First-principles data

When ordered Ba3In0.5Ga0.5 in I4/mmm is calculated with r2SCAN, the energy above the convex hull is 38 meV atom⁻¹, the atomisation energy per atom is 2.45 eV/atom, the density of states at the Fermi level is 0.50 per eV per atom, the bare Sommerfeld coefficient is 4.76 mJ/(mol K²) and the ρ is 4.06 g/cm³. We ran PBEsol+DMFT on WV2CN2 in Fmmm (on the lattice of CrV2CN2) and found that its Sommerfeld constant is 14.994 mJ/(mol K²). When GaHfS in P4/nmm is calculated with r2SCAN, the energy above the convex hull is 30 meV atom⁻¹, the atomisation energy per atom is 5.19 eV/atom, the density of states at the Fermi level is 0.36 per eV per atom, the bare Sommerfeld coefficient is 2.52 mJ/(mol K²), the ρ is 8.93 g/cm³ and the DFT+SOC formation energy is -1.130 eV/atom. When Pd5Ge in C2/m is calculated with PBEsol+DMFT, the Sommerfeld constant is 6.036 mJ/(mol K²). We ran r²SCAN+rVV10 on Cs3ThNp2Se6 in C2/m and found that its energy above the convex hull is 4 meV atom⁻¹, its atomisation energy per atom is 4.69 eV/atom, its density of states at the Fermi level is 0.33 per eV per atom, its bare Sommerfeld coefficient is 9.2 mJ/(mol K²), its ρ is 6.51 g/cm³ and its DFT+SOC formation energy is -1.765 eV/atom. When CdZnSn2As4 in I-4 is calculated with r²SCAN+rVV10, the constant-volume heat capacity (Cv, 50 K) is 72.0 J/(mol K), the constant-volume heat capacity (Cv, 100 K) is 134.4 J/(mol K), the constant-volume heat capacity (Cv, 200 K) is 178.4 J/(mol K), the constant-volume heat capacity (Cv, 298 K) is 189.6 J/(mol K), the constant-volume heat capacity (Cv, 600 K) is 196.8 J/(mol K) and the constant-volume heat capacity (Cv, 1000 K) is 198.4 J/(mol K). We ran PBEsol+DMFT on TaMo in Fd-3m and found that its Sommerfeld constant is 3.660 mJ/(mol K²). Measurements on MnF3 (triclinic, distorted rhombohedral, P-1) find a density of 3.66 g/cm³ (powder, X-ray diffraction). When MnF3 in Pm-3m is calculated with r²SCAN+U, the energy above the convex hull is 23 meV atom⁻¹, the density of states at the Fermi level is 0.13 per eV per atom, the bare Sommerfeld coefficient is 1.20 mJ/(mol K²) and the ρ is 3.29 g/cm³.